Computed values

Ca$_2$Na$_2$NCl$_3$ (R$\bar{3}$m, rhombohedral); the Bethe-Salpeter equation (on r²SCAN's bands); splitting between the lowest singlet and the lowest bright exciton: 67 meV; total oscillator strength density of the lowest-lying bright exciton: 0.40 per nm³; lowest bright exciton oscillator strength for optimally polarised light: 0.6 per nm³; singlet–triplet energy gap ΔE$_{ST}$: 39.7 meV